[r²SCAN] lithium strontium orthosilicate (P3₁21): electron effective mass m* = 0.67 m_0
[rVV10] C₅H₁₀CdN₄O₄S₂ (P2₁2₁2₁) (remark: doubtful: the cell isn't fully relaxed): electron effective mass m* = 3.24 m_0